DFT results

At the r²SCAN level, Al4MnLa (Cmcm, No. 63) shows a theoretical bandgap of 0.0 eV. According to HSE06, HgYRbS3 (Cmcm, No. 63) has a theoretical bandgap of 3.0 eV. At the r²SCAN level, Mo5Ta3 (Immm, No. 71) shows a theoretical bandgap of 0.0 eV. At the HSE06 level, CdLiKS2 (C2/m, No. 12) shows a theoretical bandgap of 3.0 eV. According to Hartree-Fock, InY3S6 (Cmc21, No. 36) (under uniaxial strain of -0.75% in the [100] direction) has a theoretical bandgap of 9.5 eV. According to r²SCAN, MoP2O6(P2O7) (P212121) has a theoretical bandgap of 1.8 eV. According to HSE12s, ε-FeSi-type nickel monosilicide has a theoretical bandgap of 0.0 eV. Experimentally, NiSi (Pnma) has a band gap of 0 eV (metallic, no gap). According to r²SCAN, Al4BaO7 (Pnma, No. 62) has a theoretical bandgap of 5.1 eV. At the HSE06 level, SnGe2O4 (P42/mbc, No. 135) shows a theoretical bandgap of 2.6 eV. According to PBEsol, Ni2In-type NiFeGe (remark: not the ground state) has a theoretical bandgap of 0.0 eV. At the HSE06 level, Pd2Rb4SeS3 (Cm, No. 8) shows a theoretical bandgap of 2.2 eV. According to HSE06, C22H16N2O12 (P-1, No. 2) has a theoretical bandgap of 4.2 eV.